Calculations on As vacancy in RuAsSe (P21) (site 2a at 0.35 0.63 0.38, in the growth that favours it most) with r2SCAN with HSE06 band edges yield a formation energy with Fermi level at valence band top (charge 0) of 2.56 eV and a formation energy with Fermi level at valence band top (charge -1) of 3.47 eV.
Calculations on the Mg vacancy in WMg3O6 (R-3, no. 148) (in the growth environment that most promotes this defect) with r2SCAN with HSE06 band edges yield a formation energy with Fermi level at valence band top (charge +1) of 1.93 eV, a formation energy with Fermi level at valence band top (charge -1) of 4.76 eV and a formation energy with Fermi level at valence band top (charge -2) of 6.79 eV.